Computed values

| Crystal | Symmetry | Method | Remark | Result |
|---|---|---|---|---|
| CoNiAl2 intermetallic | P4/mmm, #123 | HSE06 | - | calculated band gap 0.00 eV |
| Sc3Hf2N4 | C2/m | r2SCAN | metallic, and in good metals electrons carry most of the heat | bulk over shear modulus 1.48; longitudinal sound speed 6.77 km/s; transverse sound speed 4.03 km/s; mean sound speed 4.47 km/s; Debye temperature 568 K; minimum lattice thermal conductivity 1.5 W/(m K) |
| RaLuSi4N7 | P63mc | r2SCAN | - | formation energy -1.44 eV/atom |
| Ca2PdZnP2 | P-6m2 | MACE-MPA-0 (machine-learned potential) | - | shear modulus (Hill average) 27.79 GPa; Young's modulus (Hill average) 71.90 GPa; elastic constant C11 133.0 GPa; elastic constant C12 70.48 GPa; elastic constant C13 30.74 GPa; elastic constant C33 58.46 GPa |